Simulation summary

[r2SCAN] Pd2AgHg (Amm2): volume of the conventional unit cell (Z = 4) = 268.2 Å³
[r2SCAN] SmCo2Ge2 (I4/mmm): unit cell volume (Z = 2) = 162.6 Å³